Simulation summary

We ran r2SCAN on YWN3 (Ama2) (at 600 K) and found that its frequency below which heat is carried (50%) is 60 cm-1 and its frequency below which heat is carried (90%) is 216 cm-1.